DFT results

Mg3Y4Fe2 (P2/m) by MS-B86bl => volume of the conventional unit cell 224.5 Å³, number of atoms in the cell 9
Si7P8 (No. 12) by HSE => unit-cell volume (Z = 4) 1441 Å³